Simulation summary

SiGeN2O (space group No. 4) by HSE06 (remark: doubtful: it includes the strain energy of another functional's geometry) => energy of mixing from Si2N2O and Ge2N2O in the Cmc21 structure 1.884 meV/atom